Simulation summary

## PbVO$_{2}$Se [P4/mmm, no. 123]
PBE results
remark: another spin order may be lower
total magnetic moment: 1.07 μB per formula unit

## RuCo$_{2}$Ag [P3m1, no. 156]
revPBE results
remark: another spin order may be lower
magnetic moment: 3.11 μB/formula unit

## CoFe$_{3}$ [R$\bar{3}$m, no. 166]
LDA results
total magnetic moment: 8.77 μB/formula unit

## Ba$_{3}$CdNb$_{2}$O$_{9}$ [P$\bar{3}$m1, no. 164]
r2SCAN results
magnetic moment per formula unit: 0.00 μB

## RaB$_{2}$C$_{2}$ [I4/mcm, no. 140]
r2SCAN results
magnetic moment: 0.00 μB per formula unit

## Sr$_{2}$LaIn [P4mm, no. 99]
r2SCAN results
total magnetization: 1.1 μB per formula unit

## TlCrF$_{3}$ [C222$_{1}$, no. 20]
r2SCAN+U results
magnetic moment: 0.00 μB per formula unit

## Co$_{3}$Cu [P4/mmm, no. 123]
PBE results
remark: another spin order may be lower
magnetic moment per formula unit: 4.75 μB

## LaCuOTe [P4/nmm]
r2SCAN results
net magnetic moment: 0.00 μB per formula unit

## SrLu$_{2}$Hf$_{4}$S$_{12}$ [P$\bar{3}$1m, no. 162]
r2SCAN+rVV10 results
total magnetic moment: 0.00 μB/formula unit

## Mg$_{2}$MnN$_{2}$ [I4/mmm, no. 139]
r2SCAN results
net moment per formula unit: 0.00 μB

## Sc$_{4}$CoRh$_{3}$ [Pmmm, no. 47]
r2SCAN results
total magnetization: 0.00 μB per formula unit

## CeWO4Cl [Pc]
PBE results
net moment: 1.00 μB/formula unit

## MnFeCl$_{4}$ [R$\bar{3}$m, no. 166]
r2SCAN+U+rVV10 results
remark: the magnetic order is undecided
magnetic moment: 1.00 μB/formula unit

## BaMnSn [P4/nmm, no. 129]
rev-vdW-DF2 results
net moment: 0.00 μB/formula unit

## Mg16ZrAl12 [I-43m]
r2SCAN results
net moment per formula unit: 0.00 μB

## Cu(IO3)(OH) [Pnma]
r2SCAN+rVV10 results
net magnetic moment: 0.00 μB/formula unit

## Ca2PbZr3N4 [R-3m]
r2SCAN results
net magnetic moment: 0.00 μB/formula unit

## ScFeRh [Imma, no. 74]
PW91 results
remark: another spin order may be lower
total spin moment per formula unit: 2.24 μB

## Ag$_{2}$CdGeTe$_{4}$ [I$\bar{4}$, no. 82]
r2SCAN+rVV10 results
total magnetic moment: 0.00 μB per formula unit

## SrPt$_{3}$Al$_{2}$ [P6/mmm, no. 191]
r2SCAN results
total spin moment: 0.00 μB/formula unit

## YNpIr$_{3}$In [P$\bar{3}$m1, no. 164]
r2SCAN results
magnetic moment: 0.00 μB per formula unit

## matlockite-type SrIF
PBE0 results
magnetic moment: 0.00 μB/formula unit

## MgPd$_{8}$Au$_{2}$ [C2/m, no. 12]
r2SCAN results
magnetic moment per formula unit: 0.93 μB

## CrMn2Ni [Fm-3m]
r2SCAN+rVV10 results
remark: another spin order may be lower
magnetic moment: 12.04 μB/formula unit

## Sr$_{3}$MgZrO$_{6}$ [R$\bar{3}$c, no. 167]
r2SCAN results
total magnetic moment: 0.00 μB per formula unit

## MgCdIn [Imm2]
r2SCAN results
total magnetic moment per formula unit: 0.00 μB

## KPd$_{11}$Ag$_{24}$ [Cm, no. 8]
r2SCAN results
total magnetization per formula unit: 0.00 μ_B

## LiCuCoO$_{2}$ [Pnma, no. 62]
r2SCAN results
net moment: 0.00 μB/formula unit

## Cu$_{2}$CdVS$_{2}$Se$_{2}$ [Fmm2, no. 42]
HISS results
remark: another spin order may be lower
net magnetic moment: 1.00 μB/formula unit

## Ca$_{2}$Fe$_{2}$Cu [Immm, no. 71]
HSE06 results
remark: not the ground state; doubtful: it relaxed to a cell whose proportions differ from the given one's by over 8%
magnetic moment: 5.91 μB/formula unit

## Sr$_{3}$HfO$_{5}$ [P$\bar{1}$, no. 2]
r2SCAN results
magnetic moment per formula unit: 0.00 μB